C24H24CuN6O14S2 in P-1, no. 2 was studied in HSE06, where its largest magnitude of the magnetisation integrated over one Cu-centred atomic sphere equals 0.72 μB. Within HSE06, Cs3InV2Cl9 in C2/m, no. 12 is found to have a largest magnitude of the magnetisation integrated over one V-centred atomic sphere of 2.40 μB. CoO2 in Pnnm was studied in HSE06, where its largest magnitude of the magnetisation integrated over one O-centred atomic sphere equals 0.40 μB and its largest magnitude of the magnetisation integrated over one Co-centred atomic sphere equals 0.15 μB. Within HSE06, natrochalcite-type RbCu2H3Se2O10 is found to have a largest magnitude of the magnetisation integrated over one Cu-centred atomic sphere of 0.78 μB. KFe2PdCl8 in C2/m, no. 12 was studied in HSE06, where its largest magnitude of the magnetisation integrated over one Fe-centred atomic sphere equals 3.89 μB, its largest magnitude of the magnetisation integrated over one Pd-centred atomic sphere equals 0.60 μB and its largest magnitude of the magnetisation integrated over one Cl-centred atomic sphere equals 0.15 μB. Ca3NiCl8 in R-3m, no. 166 was studied in HSE06, where its largest magnitude of the magnetisation integrated over one Ni-centred atomic sphere equals 1.72 μB. Li2V3O6 in P1 was studied in HSE06, where its largest magnitude of the magnetisation integrated over one V-centred atomic sphere equals 1.45 μB. CsTi2OSe2 in P4/mmm was studied in HSE06, where its largest magnitude of the magnetisation integrated over one Ti-centred atomic sphere equals 0.76 μB. Within HSE06, K2NaFeCl6 in Fm-3m, no. 225 is found to have a largest magnitude of the magnetisation integrated over one Fe-centred atomic sphere of 4.12 μB. Nb2S3 in P21/m was studied in HSE06, where its largest magnitude of the magnetisation integrated over one Nb-centred atomic sphere equals 0.14 μB. KSnVCl6 in P312 was studied in HSE06, where its largest magnitude of the magnetisation integrated over one V-centred atomic sphere equals 1.77 μB. Li5Mn3O8 in P1, no. 1 was studied in HSE06, where its largest magnitude of the magnetisation integrated over one Mn-centred atomic sphere equals 3.31 μB. BaTi11O20 in P-1, no. 2 was studied in HSE06, where its largest magnitude of the magnetisation integrated over one Ti-centred atomic sphere equals 0.64 μB. Cs(O2)4 in C2/m, no. 12 was studied in HSE06, where its largest magnitude of the magnetisation integrated over one O-centred atomic sphere equals 0.52 μB. Within HSE06, Sr2PdAuN in P4/mmm is found to have a largest magnitude of the magnetisation integrated over one N-centred atomic sphere of 0.34 μB and a largest magnitude of the magnetisation integrated over one Pd-centred atomic sphere of 0.29 μB. Ag3VF8 in C222, no. 21 was studied in HSE06, where its largest magnitude of the magnetisation integrated over one V-centred atomic sphere equals 0.57 μB and its largest magnitude of the magnetisation integrated over one Ag-centred atomic sphere equals 0.39 μB. Ca2NiPtO6 in P21/c was studied in HSE06, where its largest magnitude of the magnetisation integrated over one Ni-centred atomic sphere equals 1.57 μB, its largest magnitude of the magnetisation integrated over one Pt-centred atomic sphere equals 0.54 μB and its largest magnitude of the magnetisation integrated over one O-centred atomic sphere equals 0.15 μB. Within HSE06, NaPbMnCl6 in C2, no. 5 is found to have a largest magnitude of the magnetisation integrated over one Mn-centred atomic sphere of 3.78 μB. Within HSE06, NaAu2O4 in I41/a is found to have a largest magnitude of the magnetisation integrated over one O-centred atomic sphere of 0.17 μB and a largest magnitude of the magnetisation integrated over one Au-centred atomic sphere of 0.12 μB. Within HSE06, (NH4)2Be2NiF8·6H2O in P21/c is found to have a largest magnitude of the magnetisation integrated over one Ni-centred atomic sphere of 1.74 μB. AgTeO4 in Pca21, no. 29 was studied in HSE06, where its largest magnitude of the magnetisation integrated over one Ag-centred atomic sphere equals 0.50 μB. CsPbVBr6 in C2, no. 5 was studied in HSE06, where its largest magnitude of the magnetisation integrated over one V-centred atomic sphere equals 1.85 μB.